Calculated properties

Pt2Se3 (R-3m), (0001) surface by r²SCAN+rVV10 => γ_surf 0.22 J/m2
Nd2TiVO6 (010) (P21/c, #14) by DFT-r2SCAN => γ_surf 1.44 J/m2